BaGe3Ir in #107
functional: PBEsol + spin-orbit coupling
intrinsic resistivity at 300 K: 29.0 μΩ·cm